{"formula": "Ba3Mg2Cu2P4", "sg": "P-3m1", "xc": "optPBE-vdW", "ΔEf [eV/atom]": -0.93}
{"formula": "Tc2O5", "sg": "C2/c", "xc": "r2SCAN meta-GGA", "ΔEf [eV/atom]": -1.54}
{"formula": "InSc2YN4", "sg": "Cm, no. 8", "xc": "r2SCAN meta-GGA", "ΔEf [eV/atom]": -1.56}
{"formula": "SnSi4Ge5", "sg": "Imm2, no. 44", "xc": "HSE06 hybrid DFT", "ΔEf [eV/atom]": 0.04}
{"formula": "Sn3PdAu4", "sg": "Pmm2, no. 25", "xc": "GGA-PBEsol", "ΔEf [eV/atom]": -0.11}
{"formula": "PuPa2Ce3P6", "sg": "C2/m, no. 12", "xc": "r2SCAN meta-GGA", "ΔEf [eV/atom]": -1.62}
{"formula": "Rb3Cu2MnBr8", "sg": "P-3m1", "xc": "r²SCAN+U+rVV10", "ΔEf [eV/atom]": -1.24}
{"formula": "ZnGa2SnO6", "sg": "R3", "xc": "DFT-LDA", "remark": "doubtful: it includes the strain energy of another functional's geometry", "ΔEf [eV/atom]": -2.00}
{"formula": "TaNiSi", "sg": "F-43m", "xc": "AM05", "ΔEf [eV/atom]": -0.38}
{"formula": "TaAu2", "sg": "Cmcm", "xc": "r2SCAN meta-GGA", "ΔEf [eV/atom]": -0.04}
{"formula": "AlCrTi4N2", "sg": "P-6m2, no. 187", "xc": "MACE-MPA-0 (machine-learned potential)", "ΔEf [eV/atom]": -0.99}
{"formula": "MnLiKSe2", "sg": "I-4m2, no. 119", "xc": "r2SCAN meta-GGA", "ΔEf [eV/atom]": -1.30}
{"formula": "Ir8Ca4P7", "sg": "P21/m, no. 11", "xc": "r2SCAN meta-GGA", "ΔEf [eV/atom]": -1.00}
{"formula": "KSrRh4As4", "sg": "Cmmm", "xc": "r2SCAN meta-GGA", "ΔEf [eV/atom]": -0.79}
{"formula": "Na2CaThF8", "sg": "I-4m2", "xc": "r2SCAN meta-GGA", "ΔEf [eV/atom]": -3.93}
{"formula": "YAl0.75Ti0.25O3", "sg": "Pnma, no. 62", "case": "random solid solution", "xc": "r²SCAN+U", "ΔEf [eV/atom]": -3.68}